DFT results

## monoclinic Sc3TeSe (P2_1/m, monoclinic)
r2SCAN results
magnetic moment: 0.00 μB per formula unit